Computed values

Compound, Symmetry, Method, Remark, Result
Ni3Sn-type La3Al, P63/mmc, r2SCAN, -, cell volume V (8 atoms) 247.6 Å³
SnWO4, Pnna, r²SCAN+U, -, volume of the conventional unit cell (Z = 4) 330.2 Å³
ScY₂S₃, P3̄m1, r²SCAN+rVV10, -, volume of the unit cell (Z = 1) 118.7 Å³
NbSrO₄, P1̄, r²SCAN+rVV10, -, volume of the conventional unit cell (12 atoms) 183.1 Å³
Rb2CuAuO4, Amm2, MACE-MPA-0 (machine-learned potential), -, cell volume V (16 atoms) 348.3 Å³
Cd₂C₃, C2/m, PBEsol, -, volume of the conventional unit cell (10 atoms) 147.5 Å³
BiBa₂SbO₂Te₃, Cm, r²SCAN-L, -, unit cell volume (18 atoms) 544.4 Å³
MoCaBa₂O₆, Fm3̄m, r2SCAN, -, volume of the conventional unit cell 596.0 Å³; number of formula units Z 4
SmRh2, Fd-3m, r²SCAN+D3, -, cell volume V (24 atoms) 424.6 Å³
HfZrSrBaO₆, F4̄3m, r2SCAN, -, cell volume 574.8 Å³; number of atoms in the cell 40; volume per atom 14.37 Å³
Rh3Bi2S2, I213, r2SCAN, -, unit cell volume 563.9 Å³; number of formula units Z 4
Co₇Mn, I4/mmm, r2SCAN, -, cell volume V (16 atoms) 180.2 Å³
GdKS₂, R3̄m, PBEsol, -, conventional cell volume (hexagonal axes) 307.3 Å³; number of atoms in the cell 12
Zn₂AsI, R3m, vdW-DF-C09, -, volume of the unit cell (hexagonal axes) 313.2 Å³; number of formula units Z 3
LaMg₂Sr, Fm3̄m, WC, -, cell volume V (Z = 4) 518.7 Å³; volume per atom 32.42 Å³
Ge₂CO₆, C2, SevenNet-l3i5+D3(BJ) (machine-learned potential), -, unit-cell volume (Z = 2) 204.1 Å³
VAu₃Se₄, P4̄3m, rSCAN, -, unit cell volume (Z = 1) 220.5 Å³
BaBF₅, Amm2, HSE06, -, cell volume (14 atoms) 197.4 Å³; volume per atom 14.10 Å³
CuMg3O4, Cmmm, r²SCAN+U, -, unit-cell volume 150.6 Å³; number of atoms in the cell 16
4H-MnBaO₃, P6₃/mmc, SevenNet-l3i5 (machine-learned potential), not the ground state, cell volume V 269.3 Å³; number of atoms in the cell 20; volume per atom 13.47 Å³
CsAu2In2, C2/m, r2SCAN, -, unit cell volume 300.0 Å³; number of atoms in the cell 10
Mg3Ga, Fmmm, PBEsol, -, cell volume V 323.1 Å³; number of atoms in the cell 16
AuAg₃Y₂, P4mm, r2SCAN, -, unit-cell volume (Z = 1) 126.8 Å³
MnLi₂S₂, Fdd2, r2SCAN, -, cell volume V (Z = 8) 729.6 Å³
Ga₆In₂CdZn₃Sr₃, C2, PET-MAD-S 1.6 (machine-learned potential), -, cell volume (30 atoms) 658.5 Å³
Ti₃WSi₃Ge, Pm, LDA, -, cell volume V 116.2 Å³; number of atoms in the cell 8
SnGeSi₂O₈, Pm, rigid-ion Morse (force field), -, unit cell volume 113.5 Å³; number of formula units Z 1
Zr₂RuN₃, P3̄m1, PBE, -, unit cell volume (6 atoms) 67.22 Å³
K2NiF4-type Ca₂SiO₄, -, PBEsol, -, volume of the unit cell 148.7 Å³; number of atoms in the cell 14
Yb5Si3, P63/mcm, r2SCAN, -, conventional cell volume (16 atoms) 403.5 Å³; volume per atom 25.22 Å³
Rb₅I₃BrCl, R3m, r²SCAN+rVV10, -, unit cell volume (hexagonal axes) 1316 Å³; number of formula units Z 3; volume per atom 43.86 Å³
ScInO₃, R3c, PBEsol, -, unit cell volume (hexagonal axes) 366.0 Å³; number of atoms in the cell 30